According to r2SCAN with HSE06 band edges, Mg replacing Na (Mg_Na) in K4 Na2 O15 Si6 (C2/c) (at the defect's most favorable μ limit) (remark: further charges may be stable) has a formation energy ΔEf with the Fermi level at the center of the bandgap of -1.01 eV.